Calculated properties

Calculations on intermetallic Ti3Pt [Pm-3n] with HSEsol+SOC yield a unit-cell volume (8 atoms) of 122.6 Å³.
With SevenNet-0 (machine-learned potential), we obtain for K2FeFCl4 [P4/mmm] (remark: not the ground state) a unit cell volume (Z = 1) of 212.8 Å³ and a volume per atom of 26.61 Å³.
With r2SCAN+rVV10, we obtain for TlAuHfTe3 (thallium gold hafnium telluride) [P21/m] a unit cell volume (Z = 2) of 349.3 Å³.
Calculations on Ti4SSe6Te [Pm] with PBE+D3(BJ) yield a unit cell volume of 256.8 Å³ and a number of atoms in the cell of 12.